compound; space group; theory; result
rhombohedral CrCl3; -; r2SCAN+rVV10; unit-cell volume (hexagonal axes, 24 atoms) 525.8 Å³
tetragonal CoAl2; I4/mmm; DFT-LDA; "unit cell volume 73.50 Å³; number of formula units Z 2"
orthorhombic FeCo2Pt; Pmmm; PET-OMat-S (machine-learned potential); "unit-cell volume 47.11 Å³; number of formula units Z 1"
rhombohedral B5As2Sb3; R3m; PET-OMat-S (machine-learned potential); "conventional cell volume (hexagonal axes) 499.3 Å³; number of formula units Z 3"
trigonal RhPd; P3m1; DFT-LDA; "unit-cell volume (4 atoms) 54.97 Å³; volume per atom 13.74 Å³"
AgCu5; R32; r2SCAN+rVV10; cell volume (hexagonal axes, 18 atoms) 221.5 Å³
monoclinic In2HfGeTe6; C2; r2SCAN+rVV10; "cell volume V 1321 Å³; number of formula units Z 4"
tetragonal Mg4InSn; P4/mmm; DFT (PBEsol); cell volume V (Z = 1) 153.7 Å³